First-principles data

At the BLYP level, BeBr2 [Ibam] (remark: it relaxed far from the starting structure) shows a unit-cell volume of 1111 Å³, a number of atoms in the cell of 12 and a volume per atom of 92.55 Å³.